Calculated properties

Cu2GeS2Se [Imm2, No. 44]
functional: HSE06 hybrid DFT
atomic volume: 19.7 Å³/atom

Ba3Co2O8 [R-3m]
functional: HSE06 hybrid DFT
calculated minimum direct band gap: 2.75 eV
calculated SOC-corrected band gap: 2.66 eV